Computed values

Formula & Space group & System & Theory & Remark & Result & expt. \\
\hline
Mo4HfSc & F-43m & - & r²SCAN & - & 3d orbital population per Sc atom (occupied states) 1.7; centroid of the occupied Sc 3d PDOS (E_F = 0) -1.31 eV; 5d orbital population per Hf atom (occupied states) 2.9; centroid of the occupied Hf 5d PDOS (E_F = 0) -1.47 eV; 4d orbital population per Mo atom (occupied states) 5.3; centroid of the occupied Mo 4d PDOS (E_F = 0) -2.11 eV & - \\
Ga2InBP4 & Pm & - & GGA-PBEsol & - & cell volume per atom 18.8 Å3/atom & - \\
CaZnSi2N4 & I-4 & - & r²SCAN & - & distance to the convex hull 89 meV/atom; cohesive energy per atom 5.12 eV per atom; mass density 4.03 g/cc & - \\
In3Ag8 & C2/m & (1 1 0) surface plane, d_slab = 7.4 Å & HSE & - & workfunction 4.26 eV & - \\
amorphous Mg14.29Al28.57O57.14 & - & electrons trapped by the film itself & HSE & this method missed its lab check; a learned potential made the glass & standard deviation over sites of the vertical charge transition level above the VBM, charge -1 to 0 0.24 eV; standard deviation over sites of the vertical charge transition level above the VBM, charge -2 to -1 0.41 eV & - \\
NpLiKCl5 & C2/c & - & r²SCAN+rVV10 & - & hole effective mass m_h* at 2° from [001] 3.7 mₑ; hole mass 2° off the bc-plane normal 50 mₑ & - \\
In2PbS4 & Pnma & (1 0 1) surface plane, outermost layer S, subsurface In, from the bulk band edges & r²SCAN & - & surface electron affinity (EA) 5.11 eV & - \\
TaCuO3 & R-3c & - & N12 & - & lowest q = 0 optical phonon frequency ν_opt (minus sign if imaginary) 32.98 cm⁻¹ & - \\
La4Ge2Bi & I-42d & - & r²SCAN & - & lanthanum 5d density of states at the Fermi energy per eV per lanthanum atom 0.94; lanthanum 4f density of states at the Fermi energy per eV per lanthanum atom 0.079; germanium 4s density of states at the Fermi energy per eV per germanium atom 0.007; germanium 4p density of states at the Fermi energy per eV per germanium atom 0.11; bismuth 6s density of states at the Fermi energy per eV per bismuth atom 0.007; bismuth 6p density of states at the Fermi energy per eV per bismuth atom 0.096 & - \\
IrY5Se4 & I4/mmm & - & r²SCAN & - & R(450 nm) 31 %; R(550 nm) 21 %; R(633 nm) 28 %; R(650 nm) 28 % & - \\
In2Ti6Si & P-62m & - & r²SCAN & - & shear modulus G 50.7 GPa; tensile modulus 131 GPa; Poisson coefficient 0.29; mass density 5.56 g/cc; inverse volume compressibility 104 GPa; elastic anisotropy (universal index) 0.34 & - \\
Sc2NbB6 & P6/mmm & C substituting for B, 16.7% C & PBEsol+DMFT & - & maximum long-time d-shell magnetic moment in the paramagnetic phase 0.000 μ_B; largest instantaneous d-shell magnetic moment 1.667 μ_B & - \\
Zn4Rh3Ni & P4/mmm & - & r²SCAN & - & mean Bader effective charge Q_B of Ni -0.16 e; mean Bader effective charge Q_B of Rh -0.49 e; mean Bader effective charge Q_B of Zn 0.41 e & - \\
AlMoTi2 & Fm-3m & - & LDA & - & formation energy from the elements -0.33 eV per atom & - \\
IrY3Sr & P21/m & - & r²SCAN & - & cell volume per atom 32.2 Å3/atom & - \\
PbLiNaSe2 & C2/m & - & r²SCAN+rVV10 & - & distance to the convex hull 74 meV/atom; cohesive energy per atom 3.26 eV per atom; mass density 5.21 g/cc; ΔH_f (incl. SOC) -0.970 eV per atom & - \\
PuBi2Rb3S6 & C2/m & - & r²SCAN+rVV10 & - & magnetic moment 0.00 μB per atom & - \\
ZnLiP & F-43m & -2% biaxial strain parallel to (111) & GGA-PBEsol & - & lowest q = 0 optical phonon frequency ν_opt (minus sign if imaginary) 237.6 cm⁻¹ & - \\
Pb3SrS4 & Cmmm & - & r²SCAN+rVV10 shifted to the HSE06 gap & - & refractive index n_a at 589 nm 3.71; b-axis refractive index at 589 nm 3.68; RI at 589 nm (along c) 3.72 & - \\
YMgPdIn & F-43m & - & r²SCAN & - & position of the reflectivity dip 530 nm; R at the reflectance dip 30 % & - \\
Mg2Ag3P5O16 & P2/c & - & HSE & - & theoretical bandgap energy 4.45 eV & - \\
KTaF6 & Fm-3m & - & r²SCAN + SOC & - & SOC-corrected r2SCAN band gap 7.10 eV & - \\
IrRh5Sc6 & Cmmm & - & r²SCAN & - & ω_p 3.96 eV; RMS Fermi velocity 5.95 ×10⁵ m/s; ρ·λ 20.4 ×10⁻¹⁶ Ω m²; lowest free-carrier plasma energy 3.87 eV; largest principal plasma frequency 4.00 eV; product of resistivity and electron mean free path along the most favourable axis 19.8 ×10⁻¹⁶ Ω m² & - \\
CuCs3F6 & P-1 & - & HISS & - & lowest q = 0 optical phonon frequency ν_opt (minus sign if imaginary) 29.61 cm⁻¹ & - \\
Mo6WV & Cmmm & - & r²SCAN & - & shear modulus G 122 GPa; tensile modulus 319 GPa; Poisson coefficient 0.30; mass density 10.9 g/cc; inverse volume compressibility 270 GPa; elastic anisotropy (universal index) 0.25 & - \\
BaIrP & P213 & dilute Pd solute & r²SCAN & it replaces Ir & solution energy at the solubility limit -0.26 eV; solute relaxation volume 2.8 Å³ per solute atom & - \\
Sr2Sn(Se4)(OH)6·6H2O & P-1 & holes & HSE06 + SOC & - & S at carrier concentration 1e+18 cm⁻³ and T = 300 K 642 uV/K; S at carrier concentration 1e+19 cm⁻³ and T = 300 K 444 uV/K; S at carrier concentration 1e+20 cm⁻³ and T = 300 K 248 uV/K; S at carrier concentration 1e+21 cm⁻³ and T = 300 K 81 uV/K & - \\
junction between β-(AlxGa1−x)2O3 (x = 0.625) and β-AlGaO3, coherently strained to (−201)-oriented β-Al1.25Ga0.75O3 & - & - & a dielectric-dependent hybrid + SOC & this method failed a lab check: barrier for holes & band offset VBM(β-Al1.25Ga0.75O3) − VBM(β-AlGaO3) -0.099 eV & - \\
IrGdI6 & C2 & - & r²SCAN+rVV10 & - & μ_Gd 7.00 μ_B & - \\
Ba2GeAs2 & P21/c & - & HSE06 + SOC & - & intrinsic Seebeck coefficient at 600 K with DOS scattering -54 uV/K; intrinsic Seebeck coefficient at 900 K with DOS scattering -177 uV/K & - \\
MnNa2Br2Cl2 & Cmmm & - & r²SCAN+U+rVV10 & - & principal component of the electric field gradient at the chlorine site 3.37 ×10²¹ V/m²; asymmetry parameter η of the Cl EFG tensor 0.06; magnitude of e²qQ/h at the Cl site 6.66 MHz; highest-frequency Cl NQR line 3.33 MHz & - \\
β-Li3PO4 & - & - & r²SCAN & - & n (E ∥ a) 1.562; n_b 1.557; refractive index n_c (E ∥ c) 1.570 & refractive index 1.55 (lithiophosphate, at 589 nm, least principal value), refractive index 1.557 (lithiophosphate, at 589 nm, middle principal value) \\